First-principles data

Task: estimate the DFT (r2SCAN) result for Sr3Sn2O7 [Cmc21] (temperature: 300).
Answer: largest eigenvalue of κ_lat (r2SCAN, phonon BTE, T = 300 K) 2.88 W m-1 K-1, isotope-pure κph at room temperature, averaged over directions (BTE, r2SCAN) 2.55 W m-1 K-1, 4ph scattering rate Γ_4ph normalised by the total rate for heat-carrying modes at room temperature (BTE with r2SCAN force constants) 13.0 %, phonon mean free path at which the normalized cumulative κL reaches 0.5 (BTE with r2SCAN, T = 300 K) 30.1 nm, BTE-calculated LTC along the a axis at room temperature using r2SCAN 2.15 W m-1 K-1 and κph(300 K) parallel to b from the Peierls–Boltzmann equation at the r²SCAN level 2.59 W m-1 K-1

Q: What does DFT (r2SCAN) give for VMn6Ga3 [P21/m, monoclinic]?
A: The magnetic moment at the V site is -2.01 μB.

Task: estimate the DFT (r2SCAN) result for Co3Ga2Ge2 [Immm, orthorhombic].
Answer: interband imaginary permittivity ε″ at 0.5 eV 24, interband imaginary permittivity ε″ at 0.75 eV 16, interband imaginary permittivity ε″ at 1 eV 13, interband imaginary permittivity ε″ at 1.25 eV 17, interband imaginary permittivity ε″ at 1.5 eV 17 and interband imaginary permittivity ε″ at 2 eV 16

Task: estimate the DFT (r2SCAN) result for Ti5Ga3S [P63/mcm, hexagonal].
Answer: 3d-projected electron count per Ti site in the occupied bands 2.9, DOS-weighted average of E − EF over occupied Ti 3d states -1.64 eV, 4s-projected electron count per Ga site in the occupied bands 1.2, DOS-weighted average of E − EF over occupied Ga 4s states -6.54 eV, 4p-projected electron count per Ga site in the occupied bands 2.6 and DOS-weighted average of E − EF over occupied Ga 4p states -2.24 eV

Q: What does DFT (r2SCAN) give for La2Au4Zn3In [P-4m2]?
A: The plasma frequency ωp is 4.32 eV, the r.m.s. Fermi speed is 4.69 ×10⁵ m/s, the resistivity–mean free path product (ρλ) is 13.3 ×10⁻¹⁶ Ω m², the minimum plasma frequency is 3.30 eV, the maximum plasma frequency is 4.75 eV and the product of resistivity and electron mean free path along the most favourable axis is 10.7 ×10⁻¹⁶ Ω m².

Q: What does DFT (LDA) give for TiNiGe [Pnma, orthorhombic]?
A: The volume per atom is 13 Å³/atom.

Task: estimate the DFT (r2SCAN) result for ScPdPtCu [I-4m2, tetragonal].
Answer: formation energy per atom -0.8 eV per atom

Task: estimate the DFT (r2SCAN) result for Ca3Ni4Al4 [I-43m].
Answer: volume per atom 18 Å³/atom

Task: estimate the DFT (r2SCAN) result for La4Ni3Ir [Pmm2, orthorhombic].
Answer: Drude plasma frequency calculated with r2SCAN 4.22 eV, line resistivity at 8 nm linewidth and 300 K (square cross-section, r2SCAN) 41.9 μΩ·cm, Ziman resistivity ρe-ph at T = 77 K 9.66 μΩ·cm, Drude momentum relaxation time at room temperature calculated with r²SCAN 6.3 fs, temperature coefficient of the phonon-limited resistivity at room temperature in r2SCAN 0.340 % per K and r2SCAN electrical resistivity anisotropy ratio (max/min) 2.34

Task: estimate the DFT (r2SCAN) result for ScPt6Zn5 [Cmmm, orthorhombic].
Answer: R at λ = 450 nm 52 %, R at λ = 550 nm 51 %, R at λ = 633 nm 52 % and R at λ = 650 nm 54 %

Q: What does r2SCAN+U give for CaFeCmHfO6 [F-43m, cubic]?
A: The energy offset ΔE to the next same-spin valence band is 0.00 eV.

Q: What does r2SCAN+rVV10 give for melt-quenched amorphous Si0.79Al0.21O0.74N0.77 (remark: a learned potential made the glass; this method failed its lab check; its conductivities tend to be low)?
A: The κAF at room temperature is 1.21 W m-1 K-1 and the thermal diffusivity α at room temperature is 0.596 mm²/s.

Task: estimate the r2SCAN+rVV10 result for Mg(BC4N4)2·6H2O [P-1, triclinic].
Answer: E above hull 357 meV atom⁻¹, cohesive energy (E_coh) 4.80 eV per atom and density 1.40 g/cm^3

Q: What does DFT (r2SCAN) give for WMnRh2 [P4/mmm]?
A: The electric field gradient (EFG) Vzz at tungsten nuclei is -0.11 ×10²¹ V/m², the ηQ(W) is 0.00, the electric field gradient (EFG) Vzz at manganese nuclei is 0.75 ×10²¹ V/m², the ηQ(Mn) is 0.00, the Mn quadrupolar coupling constant CQ (absolute value) is 6.02 MHz and the highest-frequency Mn NQR line is 1.81 MHz.

Q: What does r2SCAN+rVV10 give for rhombohedral boron nitride (at 3 GPa)?
A: The relative volume change is -5.747 %.

Task: estimate the DFT (LDA) result for ordered Mg0.4Zn0.6S0.2Se0.8 [R3m, rhombohedral].
Answer: average electron effective mass 0.14 m₀

Q: What does r2SCAN+rVV10 with HSE06 band edges give for a B_W center in 2H-tungsten(IV) selenide (growth conditions giving the lowest defect formation energy) (remark: further charges may be stable)?
A: The E_f(q = +1, EF = E_VBM) is 3.59 eV, the E_f(q = 0, EF = E_VBM) is 3.52 eV and the E_f(q = -1, EF = E_VBM) is 4.13 eV.

Q: What does r2SCAN+rVV10 give for InSbTe2 [R3m, rhombohedral]?
A: The interband imaginary permittivity ε″ at 0.5 eV is 3.6, the interband imaginary permittivity ε″ at 0.75 eV is 9.3, the interband imaginary permittivity ε″ at 1 eV is 21, the interband imaginary permittivity ε″ at 1.25 eV is 45, the interband imaginary permittivity ε″ at 1.5 eV is 57 and the interband imaginary permittivity ε″ at 2 eV is 44.

Q: What does DFT (r2SCAN) give for Ti6Co2Ni [Fmmm, orthorhombic]?
A: The K0 is 142 GPa.

Task: estimate the r2SCAN+rVV10 result for C6H8MnO4S2 [P21212, orthorhombic].
Answer: E above hull 157 meV atom⁻¹, cohesive energy (E_coh) 4.66 eV per atom and density 2.10 g/cm^3

Q: What does DFT (r2SCAN) give for Y2Zn5Si [Cmcm, orthorhombic]?
A: The K0 is 90 GPa.

Task: estimate the DFT (r2SCAN) result for PtAuGa4 [P4/mmm, tetragonal].
Answer: minimum Pt–Ga interatomic distance 2.56 angstrom and minimum Au–Ga interatomic distance 2.64 angstrom

Q: What does DFT (r2SCAN) give for a V_N[0] center in Hf2TiN3 [I4/mmm, tetragonal] (in the nitrogen-rich limit)?
A: The defect formation energy is 3.4 eV.

Task: estimate the DFT (r2SCAN) result for hcp technetium [P63/mmc, hexagonal].
Answer: density 11.45 g/cm^3, cohesive energy (E_coh) 6.26 eV per atom and density of states at the Fermi level 0.898 per eV per atom
Experiment gives it a density of 11.5 g/cm³ (hex) and a cohesive energy of 657 kJ/mol (enthalpy of formation of monatomic gas at 298 K).